crystal; symmetry; system; method; formation energy ΔE_f with the Fermi level at the center of the bandgap [eV]
β-HgS; F-43m; Li-for-Hg substitution, at the allowed chemical potentials that minimize its formation energy; r²SCAN+rVV10 with HSE06 band edges; 0.55
AgCuGeSe3; Cc; Al-for-Ge substitution, at the allowed chemical potentials that minimize its formation energy; r²SCAN with HSE06 band edges; 0.54
SiP2O7; P63/m; Cl on O's site, site 12i at 0.06 0.33 0.09, in the growth that favours it most; r²SCAN with HSE06 band edges; 2.54
CsS4SiSm; P212121; interstitial H, at the allowed chemical potentials that minimize its formation energy; r²SCAN+rVV10 with HSE06 band edges; 1.61